First-principles data

## Ag2HgSiSe2S2 [Fmm2], electrons
HSE06 + SOC results
maximum power factor divided by relaxation time at room temperature: 1.7 ×10¹⁰ W/(m K² s)
maximum power factor divided by relaxation time at 600 K: 6.8 ×10¹⁰ W/(m K² s)
maximum power factor divided by relaxation time at 900 K: 17 ×10¹⁰ W/(m K² s)

## MgTi2O5 [Cmc2_1, no. 36], conduction electrons
r²SCAN + SOC results
maximum power factor divided by relaxation time at room temperature: 13 ×10¹⁰ W/(m K² s)
maximum power factor divided by relaxation time at 600 K: 25 ×10¹⁰ W/(m K² s)
maximum power factor divided by relaxation time at 900 K: 31 ×10¹⁰ W/(m K² s)